{"compound": "orthorhombic Y2ScIrGa3Sn2", "space_group": "Amm2", "method": "r²SCAN", "energy of formation [eV per atom]": -0.77}
{"compound": "tetragonal HgSnSTe", "space_group": "I-4m2", "method": "GGA-PBEsol", "energy of formation [eV per atom]": -0.21}
{"compound": "Cs4PbSn3Cl12", "space_group": "Im-3m", "method": "r²SCAN+rVV10", "energy of formation [eV per atom]": -1.72}
{"compound": "tetragonal Sr2TaVO6", "space_group": "I4/m", "method": "r²SCAN+U", "energy of formation [eV per atom]": -3.25}
{"compound": "monoclinic Ag2OF", "space_group": "P2/m", "method": "r²SCAN", "energy of formation [eV per atom]": -0.64}
{"compound": "hexagonal ZrScC4", "space_group": "P6/mmm", "method": "r²SCAN", "energy of formation [eV per atom]": 0.56}
{"compound": "monoclinic SrSnNbN3", "space_group": "Cc", "method": "r²SCAN", "energy of formation [eV per atom]": -0.81}
{"compound": "trigonal Sr2YSe3", "space_group": "P-3m1", "method": "r²SCAN+rVV10", "energy of formation [eV per atom]": -2.25}
{"compound": "triclinic C17H17N3O2", "space_group": "P-1", "method": "r²SCAN+rVV10", "energy of formation [eV per atom]": -0.03}
{"compound": "orthorhombic BiCdFeO4", "space_group": "Cmcm", "method": "r²SCAN+U", "energy of formation [eV per atom]": -1.38}
{"compound": "monoclinic Ra2MgBr6", "space_group": "P21/c", "method": "r²SCAN+rVV10", "energy of formation [eV per atom]": -2.24}
{"compound": "Mo3S4SeTe", "space_group": "Cm", "method": "LDA", "remark": "doubtful: it includes the strain energy of another functional's geometry", "energy of formation [eV per atom]": -0.88}
{"compound": "monoclinic Y2ZnAl6", "space_group": "C2/m", "method": "HSE06", "energy of formation [eV per atom]": -0.43}
{"compound": "orthorhombic Cu2CdGeS4", "method": "PET-OMat-S (machine-learned potential)", "energy of formation [eV per atom]": -0.42}
{"compound": "Y5Rh2Ga", "space_group": "I4/mcm", "method": "r²SCAN", "energy of formation [eV per atom]": -0.67}
{"compound": "monoclinic Sn2O4Se", "space_group": "P21", "method": "r²SCAN+rVV10", "energy of formation [eV per atom]": -1.59}
{"compound": "Mn3Ta2O8", "space_group": "I41/a", "method": "GGA-PBEsol", "energy of formation [eV per atom]": -2.15}
{"compound": "orthorhombic PuBr3Cl", "space_group": "Imma", "method": "r²SCAN+rVV10", "energy of formation [eV per atom]": -1.68}
{"compound": "hexagonal BaCu2", "space_group": "P6/mmm", "method": "RPA@r²SCAN", "remark": "doubtful: it includes the strain energy of another functional's geometry", "energy of formation [eV per atom]": -0.04}
{"compound": "Li2HgSe", "space_group": "Fm-3m", "method": "vdW-DF", "energy of formation [eV per atom]": -0.95}
{"compound": "NiAu4Cu3", "space_group": "Pmmm", "method": "PET-OMat-S (machine-learned potential)", "energy of formation [eV per atom]": -0.03}
{"compound": "monoclinic La2GaAlO6", "space_group": "C2/m", "method": "r²SCAN", "energy of formation [eV per atom]": -3.29}
{"compound": "tetragonal AgAuSn2", "space_group": "P4/mmm", "method": "HSE06", "energy of formation [eV per atom]": 0.08}
{"compound": "orthorhombic Zr3TaSi2", "space_group": "Fmm2", "method": "r²SCAN", "energy of formation [eV per atom]": -0.76}
{"compound": "monoclinic Pd6PtAu", "space_group": "C2/m", "method": "r²SCAN", "energy of formation [eV per atom]": -0.03}
{"compound": "InGaAsBi", "space_group": "I212121", "method": "HSE06", "remark": "doubtful: it includes the strain energy of another functional's geometry", "energy of formation [eV per atom]": -0.17}
{"compound": "monoclinic AgMgNiCl6", "space_group": "C2/c", "method": "r²SCAN+U", "energy of formation [eV per atom]": -1.18}
{"compound": "tetragonal Mg5CuZn", "space_group": "P4/mmm", "method": "r²SCAN", "energy of formation [eV per atom]": -0.01}
{"compound": "orthorhombic PbC2O4·2H2O", "space_group": "Pnma", "method": "r²SCAN+rVV10", "energy of formation [eV per atom]": -1.19}
{"compound": "hexagonal Ir4B", "space_group": "P63/mmc", "method": "r²SCAN", "energy of formation [eV per atom]": -0.08}
{"compound": "MnFe2Si", "space_group": "Fm-3m", "method": "GGA-PBEsol", "energy of formation [eV per atom]": -0.42}
{"compound": "tetragonal KGd2YO4I2", "space_group": "P4/mmm", "method": "r²SCAN+rVV10", "energy of formation [eV per atom]": -3.07}